Computed values

| formula | space group | case | theory | remark | result |
|---|---|---|---|---|---|
| amorphous AlN (atomic ratio Al:N = 50:50) | - | K interstitial (K<sub>i</sub>) | HSE06 hybrid DFT | this method failed its lab check in oxides; a learned potential made the glass; the carrier often lies away from the defect | σ of ε(+1/0) − E<sub>VBM</sub> over sites 0.32 eV |
| CaMgGe | P-62m | holes | r²SCAN + SOC | The undoped crystal's own electrons and holes change the coefficient by 10 μV/K or more up to 10¹⁸ per cm³ at 300 K, up to 10¹⁹ at 600 K and up to 10²⁰ at 900 K, and the second set's often at heavier doping and lower temperature too. Those values, of which some even have their sign reversed, hang on the gap, and on giving electrons and holes the same relaxation time. r2SCAN usually makes a gap too narrow. HSE06 gives these bands a gap of 0.24 eV | Seebeck coefficient (1e+18 cm⁻³ doping, 600 K) -28 uV/K; Seebeck coefficient (1e+19 cm⁻³ doping, 600 K) 150 uV/K; Seebeck coefficient (1e+20 cm⁻³ doping, 600 K) 130 uV/K; Seebeck coefficient (1e+21 cm⁻³ doping, 600 K) 66 uV/K |
| C10H4N2S2 | P21/c | +3% biaxial strain in the (010) plane | HSE06+D3(BJ) | - | theoretical lowest direct band-gap energy E<sub>dir</sub> 2.816 eV; directionally averaged hole effective mass (harmonic mean) 2.540 m0; ΔE vs. the undeformed cell 1.018 meV per atom; average of the two in-plane principal stresses (tension taken as positive) 0.425 GPa |
| RaAg | Cmcm | - | r2SCAN meta-GGA | - | formation energy per atom -0.20 eV/atom |